Computed values

| crystal | symmetry | theory | density of states at the Fermi energy [per eV per atom] |
|---|---|---|---|
| HfAuSi | Cmcm, no. 63 | r²SCAN | 0.36 |